Computed values

- rhombohedral CaY2Ag2Al7 (#166): r2SCAN formation energy relative to the convex hull 0.0 meV per atom, cohesive energy Ec 3.90 eV atom⁻¹, density of states at the Fermi level 0.39 per eV per atom, band value of the electronic specific heat coefficient 10.9 mJ/(mol K²), density 4.39 g/cm^3
- orthorhombic La2Cu2Sn3 (#63): r2SCAN formation energy relative to the convex hull 28 meV per atom, cohesive energy Ec 4.24 eV atom⁻¹, density of states at the Fermi level 0.24 per eV per atom, band value of the electronic specific heat coefficient 3.99 mJ/(mol K²), density 7.42 g/cm^3, formation energy E_f calculated with spin–orbit coupling (SOC) -0.612 eV atom⁻¹
- tetragonal AgZn2GaSe4 (#121): a learned potential, quasi-harmonic to first order, at constant pressure, without any electrons' part, on a structure that the potential relaxed and DFT didn't constant-pressure heat capacity at 300 K from a machine-learning potential 190.4 J/(mol K)
- SrMg4Si2 (P42/mnm): r2SCAN formation energy relative to the convex hull 33 meV per atom, cohesive energy Ec 2.83 eV atom⁻¹, density of states at the Fermi level 0.33 per eV per atom, band value of the electronic specific heat coefficient 5.46 mJ/(mol K²), density 2.53 g/cm^3
- olivine-type Ca2SnS4: r²SCAN+rVV10 S_vib(50 K) 23.1 J/(mol K), S_vib(100 K) 69.3 J/(mol K), S_vib(200 K) 154.0 J/(mol K), S_vib(298 K) 214.9 J/(mol K), S_vib(600 K) 330.4 J/(mol K), S_vib(1000 K) 418.6 J/(mol K)
- rhombohedral Mn3C2 (#167): PBEsol+DMFT γ 58.10 mJ/(mol K²)
- orthorhombic Ca2ZnIn2 (#38): r2SCAN formation energy relative to the convex hull 68 meV per atom, cohesive energy Ec 2.54 eV atom⁻¹, density of states at the Fermi level 0.53 per eV per atom, band value of the electronic specific heat coefficient 6.25 mJ/(mol K²), density 4.83 g/cm^3
- Tl3AmSe3 (P21/m): r²SCAN+rVV10 formation energy relative to the convex hull 18 meV per atom, cohesive energy Ec 3.47 eV atom⁻¹, density of states at the Fermi level 0.38 per eV per atom, band value of the electronic specific heat coefficient 6.30 mJ/(mol K²), density 8.06 g/cm^3, formation energy E_f calculated with spin–orbit coupling (SOC) -0.899 eV atom⁻¹
- tetragonal Nb5Mo4Co (#123): r2SCAN formation energy relative to the convex hull 25 meV per atom, cohesive energy Ec 6.05 eV atom⁻¹, density of states at the Fermi level 0.66 per eV per atom, band value of the electronic specific heat coefficient 15.6 mJ/(mol K²), density 9.24 g/cm^3
- monoclinic Sc2Ti2O7 (#12): r²SCAN, harmonic, at constant volume CV(298 K) from r2SCAN harmonic phonons 204 J/(mol K)
- rhombohedral W2CoAl3 (#166): PBEsol+DMFT γ 4.002 mJ/(mol K²)
- orthorhombic CaAlB14 (#74): r2SCAN formation energy relative to the convex hull 48 meV per atom, cohesive energy Ec 5.97 eV atom⁻¹, density of states at the Fermi level 0.07 per eV per atom, band value of the electronic specific heat coefficient 2.7 mJ/(mol K²), density 2.85 g/cm^3
- monoclinic Y4Fe3B6 (#12): r2SCAN heat capacity at 50 K and constant volume 43 J/(mol K), heat capacity at 100 K and constant volume 112 J/(mol K), heat capacity at 200 K and constant volume 192 J/(mol K), heat capacity at 298 K and constant volume 240 J/(mol K), heat capacity at 600 K and constant volume 296 J/(mol K), heat capacity at 1000 K and constant volume 313 J/(mol K)
- orthorhombic Bi2InS4 (#55): r²SCAN+rVV10 formation energy relative to the convex hull 115 meV per atom, cohesive energy Ec 3.30 eV atom⁻¹, density of states at the Fermi level 0.41 per eV per atom, band value of the electronic specific heat coefficient 6.86 mJ/(mol K²), density 6.51 g/cm^3, formation energy E_f calculated with spin–orbit coupling (SOC) -0.393 eV atom⁻¹
- VIr3 (Pm-3m): PBEsol+DMFT γ 5.372 mJ/(mol K²)
- BaSrMgSe3 (Pnma): r²SCAN+rVV10 S_vib(50 K) 33.6 J/(mol K), S_vib(100 K) 94.2 J/(mol K), S_vib(200 K) 180.6 J/(mol K), S_vib(298 K) 236.4 J/(mol K), S_vib(600 K) 338.4 J/(mol K), S_vib(1000 K) 414.0 J/(mol K)
- cubic MgHg3Te4 (#215): r²SCAN+rVV10 heat capacity at 50 K and constant volume 111.2 J/(mol K), heat capacity at 100 K and constant volume 160.8 J/(mol K), heat capacity at 200 K and constant volume 187.2 J/(mol K), heat capacity at 298 K and constant volume 193.6 J/(mol K), heat capacity at 600 K and constant volume 198.4 J/(mol K), heat capacity at 1000 K and constant volume 199.2 J/(mol K)
- amorphous Ge14Ga8Te78: r²SCAN+rVV10 (remark: a learned potential made the glass) phonon contribution to the entropy at 300 K 5.81 k_B per atom, zero-point energy per atom 19.3 meV per atom
- cubic ScPdZnGa (#216): r2SCAN formation energy relative to the convex hull 79 meV per atom, cohesive energy Ec 3.74 eV atom⁻¹, density of states at the Fermi level 0.31 per eV per atom, band value of the electronic specific heat coefficient 2.88 mJ/(mol K²), density 7.57 g/cm^3
- orthorhombic copper(II) cyanamide (CuCN2) (#63): PBEsol+DMFT γ 2.940 mJ/(mol K²)
- AgInMo2O8 (C2): r2SCAN formation energy relative to the convex hull 20 meV per atom, cohesive energy Ec 5.08 eV atom⁻¹, density of states at the Fermi level 0.12 per eV per atom, band value of the electronic specific heat coefficient 3.4 mJ/(mol K²), density 5.74 g/cm^3
- orthorhombic ScRuIn (#63): r2SCAN formation energy relative to the convex hull 20 meV per atom, cohesive energy Ec 4.73 eV atom⁻¹, density of states at the Fermi level 0.20 per eV per atom, band value of the electronic specific heat coefficient 1.38 mJ/(mol K²), density 7.77 g/cm^3
- tetragonal MnFe2Ni (#139), (001) in-plane biaxial strain of +2%: PBEsol+DMFT γ 59.72 mJ/(mol K²)
- Heusler Rh2MnAl: r2SCAN S_vib(50 K) 6.0 J/(mol K), S_vib(100 K) 28.8 J/(mol K), S_vib(200 K) 75.6 J/(mol K), S_vib(298 K) 110.4 J/(mol K), S_vib(600 K) 176.8 J/(mol K), S_vib(1000 K) 227.2 J/(mol K)
- hexagonal Hf3RhPd2Al3 (#189): r2SCAN formation energy relative to the convex hull 22 meV per atom, cohesive energy Ec 5.63 eV atom⁻¹, density of states at the Fermi level 0.62 per eV per atom, band value of the electronic specific heat coefficient 13.14 mJ/(mol K²), density 10.02 g/cm^3, formation energy E_f calculated with spin–orbit coupling (SOC) -0.801 eV atom⁻¹
- monoclinic Ba3CuIn (#12): r2SCAN formation energy relative to the convex hull 85 meV per atom, cohesive energy Ec 2.68 eV atom⁻¹, density of states at the Fermi level 0.71 per eV per atom, band value of the electronic specific heat coefficient 8.30 mJ/(mol K²), density 4.54 g/cm^3
- triclinic Zr3O3N2 (#2): r²SCAN, harmonic, at constant volume CV(298 K) from r2SCAN harmonic phonons 150.4 J/(mol K)
- triclinic Zr13Rh2 (#2): r2SCAN formation energy relative to the convex hull 42 meV per atom, cohesive energy Ec 5.85 eV atom⁻¹, density of states at the Fermi level 1.06 per eV per atom, band value of the electronic specific heat coefficient 37.6 mJ/(mol K²), density 7.08 g/cm^3
- Hf3SnO8 (P2): r²SCAN, harmonic band-edge frequency ratio f_upper/f_lower of the first phononic bandgap calculated with r2SCAN (1 if no gap exists) 1, zero-point energy (r2SCAN) 67.2 meV per atom, DFT (r2SCAN) vibrational entropy at T = 298 K 233 J/(mol K)
- trigonal YZr2N3 (#164): r²SCAN+rVV10, harmonic, at constant volume CV(298 K) from r2SCAN harmonic phonons 118.8 J/(mol K)
- orthorhombic SrPtCuIn5 (#44): r2SCAN formation energy relative to the convex hull 36 meV per atom, cohesive energy Ec 3.36 eV atom⁻¹, density of states at the Fermi level 0.30 per eV per atom, band value of the electronic specific heat coefficient 5.60 mJ/(mol K²), density 8.22 g/cm^3, formation energy E_f calculated with spin–orbit coupling (SOC) -0.439 eV atom⁻¹
- hexagonal V4GaC2P (#187): r2SCAN formation energy relative to the convex hull 0.0 meV per atom, cohesive energy Ec 5.70 eV atom⁻¹, density of states at the Fermi level 0.50 per eV per atom, band value of the electronic specific heat coefficient 9.44 mJ/(mol K²), density 5.97 g/cm^3